First-principles data

YMg11Pd (#12), (010)-oriented surface, terminated by 2 Mg over 2 Mg and YMgPd | r2SCAN | vacuum work function 3.53 eV
low-temperature phase manganese bismuthide, (11-22)-oriented surface, terminated by half a layer of Mn over Bi | r2SCAN | vacuum work function 4.19 eV
HfPdAu2 (#59), (001)-oriented surface, t_film = 5.0 Å | HISS (remark: doubtful) | vacuum work function 4.63 eV
Pt8Ni (I4/mmm), (100) surface, 16.5 Å film | HSE06 (remark: doubtful) | vacuum work function 5.11 eV
Rh2ZnIn (Fm-3m), (110) surface | r2SCAN+rVV10 | vacuum work function 4.70 eV
Hf3Pd2NiGaAl2, slab model of the (010) surface, ~12 Å thick ({10-10} of the parent hexagonal lattice), outermost Pd replaced by Au | optB88-vdW | vacuum work function 4.50 eV
Zr2RuAl3 (#194), (11-20)-oriented surface | r2SCAN | vacuum work function 4.03 eV
MnFe4B2P (#140), (101)-oriented surface, terminated by Fe over B | r2SCAN | vacuum work function 4.27 eV
PdAl4Si (#141), (110)-oriented surface, t_film = 10.5 Å | LDA | vacuum work function 4.57 eV
Sr5In2P6 (#55), (100)-oriented surface, terminated by Sr over P and P | r2SCAN+rVV10 | vacuum work function 3.30 eV
YRe4Si2 (P42/mnm), (001) surface, 4.1 Å film | r2SCAN | vacuum work function 4.38 eV
HfZr2Ge (#86), (100)-oriented surface | PBEsol | vacuum work function 3.65 eV
SrMg5Sn2 (Immm), (130) surface | r2SCAN | vacuum work function 3.61 eV
Gd3Os (Pnma), (100) surface | r2SCAN | vacuum work function 2.80 eV
Ca2Pd2Al (C2/c), (001) surface, ending in Ca over 2 Pd | r2SCAN | vacuum work function 2.58 eV
Ta3Mo3N4 (P4mm), (001) surface, ending in N over Ta, Mo, Ta, N, N and Ta | r2SCAN | vacuum work function 2.88 eV
Rh3Se8 (#148), (10-11)-oriented surface, terminated by 2 Se over Rh | r2SCAN | vacuum work function 5.44 eV
Zr2N (#136), (001)-oriented surface, terminated by Zr2N over Zr2N | r2SCAN | vacuum work function 3.07 eV
MnCo4Al5 (#83), (211)-oriented surface | r2SCAN | vacuum work function 4.73 eV
Ni2AlO4 (#227), (100)-oriented surface | r2SCAN | vacuum work function 5.59 eV
Ca2FeReO6 (#14), (001)-oriented surface, terminated by Ca2O2 over 2 O | r2SCAN | vacuum work function 2.41 eV
Hf2Ni4ZnIn, slab model of the (10-10) surface, around 7 angstroms thick, outermost nickel swapped out for platinum | PBEsol | vacuum work function 4.59 eV
Zr4Zn3Al (#123), (110)-oriented surface, t_film = 4.3 Å | r2SCAN+SOC | vacuum work function 3.56 eV
HoZn3 (#62), (101)-oriented surface, terminated by Zn over Ho | r2SCAN | vacuum work function 3.71 eV